Formula	Space group	Theory	Sb-site bond length averaged over the 4 nearest neighbours [Å]
GaAlSb2	P21/m	r2SCAN	2.719